We ran r2SCAN on BaPd₂P₄ (I4/mmm) and found that its magnetic moment per formula unit is 0.00 μB.
We ran r2SCAN+rVV10 on Sc3GeC (Pm-3m) and found that its magnetic moment per formula unit is 0.00 μB.
When Ta5Be2As (I4/mcm) is calculated with r2SCAN, the magnetic moment per formula unit is 0.00 μB.
When FeCoZn (P63/mmc) is calculated with TM (remark: another spin order may be lower), the magnetic moment per formula unit is 3.73 μB.
When Cr₄Se₃S₃ (R3) is calculated with r2SCAN, the magnetic moment per formula unit is 0.00 μB.
We ran PBEsol on CoNiSi₄ (P4/mmm) and found that its magnetic moment per formula unit is 0.00 μB.
We ran HISS on Co3As (Pm-3n) (remark: another spin order may be lower) and found that its magnetic moment per formula unit is 6.00 μB.
When Ni₁₂Al₃As (P4/mmm) is calculated with r2SCAN, the magnetic moment per formula unit is 0.00 μB.
We ran r2SCAN+rVV10 on Pb₄HgTe₅ (P3m1) and found that its magnetic moment per formula unit is 0.00 μB.
When KYbO₂ (P6₃/mmc) is calculated with r2SCAN, the magnetic moment per formula unit is 1.0 μB.
We ran r2SCAN on Li₂LaTa₂O₇ (I4/mmm) and found that its magnetic moment per formula unit is 0.00 μB.
We ran r2SCAN+U on CrTi₂V₂O₈ (P1) (remark: the magnetic order is undecided) and found that its magnetic moment per formula unit is 2.00 μB.